Computed values

Calculations on MAX-phase GaTi2C with DFT-r2SCAN yield a total magnetic moment of 0.00 μB/formula unit.
With DFT-r2SCAN, we obtain for Nb3ZrN4 (space group Pm-3m, No. 221) a total magnetic moment of 0.00 μB/formula unit.
With r2SCAN+U, we obtain for Ni2Sr7O12 (space group R32, No. 155) a total magnetic moment of 2.00 μB/formula unit.
With DFT-r2SCAN, we obtain for Pd12ZnBi3 (space group P4/mmm) a total magnetic moment of 0.00 μB/formula unit.
With DFT-r2SCAN, we obtain for Hg2Gd (space group P6/mmm, No. 191) (remark: the magnetic order is undecided) a total magnetic moment of 0.00 μB/formula unit.
Calculations on Tl2Cu3GaSe4 (space group C222) with r2SCAN+rVV10 yield a total magnetic moment of 0.00 μB/formula unit.
Calculations on LaRuSb (space group P213) with DFT-r2SCAN yield a total magnetic moment of 0.00 μB/formula unit.
Calculations on Fe5AsN4 (space group P1) with r2SCAN+rVV10 yield a total magnetic moment of 0.00 μB/formula unit.
Calculations on layered perovskite Ti2Ca3O7 with DFT-HSE06 yield a total magnetic moment of 0.00 μB/formula unit.
With DFT-r2SCAN, we obtain for TlCsO2 (space group P63/mmc, No. 194) a total magnetic moment of 0.00 μB/formula unit.
Calculations on Mn2BeSe2Te (space group P3m1, No. 156) with PBEsol+SOC (remark: not the ground state) yield a total magnetic moment of 9.97 μB/formula unit.
With revPBE, we obtain for CoFe2Mn (space group P-6m2, No. 187) (remark: doubtful; another spin order may be lower) a total magnetic moment of 2.76 μB/formula unit.